First-principles data

Sr<sub>5</sub>CaMg<sub>6</sub> (Immm, #71) | r2SCAN | ε′(633 nm): -4.7 | imaginary part of the dielectric constant at a wavelength of 633 nm: 12
CsGaSnTe3 (Cmcm) | r²SCAN+rVV10 | ε′(633 nm): 13 | imaginary part of the dielectric constant at a wavelength of 633 nm: 5.2
Hf<sub>4</sub>AlC<sub>2</sub>Bi (P-6m2, #187) | r2SCAN | ε′(633 nm): 0.45 | imaginary part of the dielectric constant at a wavelength of 633 nm: 15
LaCo<sub>2</sub>As<sub>2</sub> (P4/nmm, #129) | r2SCAN | ε′(633 nm): 4.1 | imaginary part of the dielectric constant at a wavelength of 633 nm: 14
YCr<sub>2</sub>Si<sub>2</sub>C (P4/mmm, #123) | r2SCAN | ε′(633 nm): 4.8 | imaginary part of the dielectric constant at a wavelength of 633 nm: 14
PdCu<sub>4</sub>Au (F-43m, #216) | r2SCAN | ε′(633 nm): -6.0 | imaginary part of the dielectric constant at a wavelength of 633 nm: 25
Mg6Pd10Cu (P-31m) | r2SCAN | ε′(633 nm): -7.3 | imaginary part of the dielectric constant at a wavelength of 633 nm: 14
Eu<sub>2</sub>CdTl (Fm-3m, #225) | r2SCAN | ε′(633 nm): -0.80 | imaginary part of the dielectric constant at a wavelength of 633 nm: 18
V2WRu (P4/mmm) | r2SCAN | ε′(633 nm): -1.7 | imaginary part of the dielectric constant at a wavelength of 633 nm: 39
La<sub>4</sub>SnPSe<sub>2</sub> (P2/m, #10) | r²SCAN+rVV10 | ε′(633 nm): 5.3 | imaginary part of the dielectric constant at a wavelength of 633 nm: 6.8
W<sub>2</sub>FeB<sub>2</sub> (Immm, #71) | r2SCAN | ε′(633 nm): 1.4 | imaginary part of the dielectric constant at a wavelength of 633 nm: 28
LaY<sub>2</sub>PdPt<sub>2</sub>Sn<sub>3</sub> (Amm2, #38) | r2SCAN | ε′(633 nm): -0.81 | imaginary part of the dielectric constant at a wavelength of 633 nm: 23
FeCo<sub>4</sub>Zn<sub>2</sub> (Cmmm, #65) | r2SCAN | ε′(633 nm): -5.7 | imaginary part of the dielectric constant at a wavelength of 633 nm: 17
YbCuSb2 (P4/nmm) | r2SCAN | ε′(633 nm): -4.8 | imaginary part of the dielectric constant at a wavelength of 633 nm: 6.6
La<sub>2</sub>RhSe (R-3m, #166) | r²SCAN+rVV10 | ε′(633 nm): 8.7 | imaginary part of the dielectric constant at a wavelength of 633 nm: 7.7
La2AgZn3Al4 (P-4m2) | r2SCAN | ε′(633 nm): -2.0 | imaginary part of the dielectric constant at a wavelength of 633 nm: 25